Computed values

cubic ZrIrBi (F$\bar{4}$3m)
functional: r2SCAN + spin-orbit coupling
remark: The undoped crystal's own electrons and holes change the coefficient by 10 μV/K or more up to 10¹⁸ per cm³ at 600 K and up to 10¹⁹ at 900 K, and the second set's often at heavier doping and lower temperature too. Those values, of which some even have their sign reversed, hang on the gap, and on giving electrons and holes the same relaxation time. HSE06 gives these bands a gap of 0.77 eV
Seebeck coefficient S of the undoped material at 300 K: -466 uV/K
Seebeck coefficient S of the undoped material at 600 K: -214 uV/K
Seebeck coefficient S of the undoped material at 900 K: -124 uV/K

orthorhombic Na$_{2}$AuAs (Cmcm)
functional: HSE06 + spin-orbit coupling
Seebeck coefficient S of the undoped material at 600 K: -213 uV/K
Seebeck coefficient S of the undoped material at 900 K: -178 uV/K